Computed values

monoclinic B4 Co1 Fe3 in Pm | PW91 (remark: other calculations of this phase find no net moment) | M_tot 3.43 μB per formula unit